LaBr2 (space group R3m) | rVV10 | volume of the unit cell (hexagonal axes, 9 atoms) 304.8 Å³
FeMn intermetallic (space group Pmma) | MACE-MPA-0 (machine-learned potential) | volume of the unit cell 41.50 Å³ | number of atoms in the cell 4
rubidium silver gold selenide (RbAgAu₂Se₂) (space group C2/m) | PBEsol | volume of the unit cell 342.8 Å³ | number of atoms in the cell 12 | volume per atom 28.57 Å³
Co₄Ni₂Pt₃Cu intermetallic (space group Cm) | PET-OMat-S (machine-learned potential) | volume of the unit cell 251.2 Å³ | number of formula units Z 2
Mg₆AuZn intermetallic (space group I4/mmm) | r²SCAN | volume of the unit cell (Z = 2) 317.4 Å³
MoReTe4 (space group Cm) | PBE+D3(BJ) | volume of the unit cell (Z = 2) 294.1 Å³ | volume per atom 24.51 Å³
Ba₃Ca₄ intermetallic (space group I4/mmm) | r²SCAN | volume of the unit cell (14 atoms) 730.4 Å³
cesium strontium cadmium sulfide (Cs₂SrCd₂S₄) (space group C2/m) | WC | volume of the unit cell 527.7 Å³ | number of atoms in the cell 18 | volume per atom 29.32 Å³
hafnium iridium rhodium arsenide (Hf₄IrRh₃As₄) (space group P4̄3m) | r²SCAN | volume of the unit cell (Z = 1) 221.4 Å³ | volume per atom 18.45 Å³
CsCl-type CsI | PBEsol | volume of the unit cell (Z = 1) 91.91 Å³
Sn₂In₆Cd₂AsP₉ (space group C2) | r²SCAN+rVV10 | volume of the unit cell (40 atoms) 1024 Å³
Ti₃HfCN₂ (space group P1) | PBEsol | volume of the unit cell (14 atoms) 160.2 Å³ | volume per atom 11.44 Å³
Ni3P-type Ta₃Ge | r²SCAN | volume of the unit cell 551.7 Å³ | number of atoms in the cell 32
AgLuPF (space group R3m) | PBE+D3(BJ) | volume of the unit cell (hexagonal axes) 196.5 Å³ | number of atoms in the cell 12
ZnCaBa₄Se₂O₁₂ (space group R3̄m) | HSE06 | volume of the unit cell (hexagonal axes) 789.6 Å³ | number of atoms in the cell 60
Fe₂Pt₃Ni intermetallic (space group C2/m) | EAM (force field) | volume of the unit cell 153.1 Å³ | number of formula units Z 2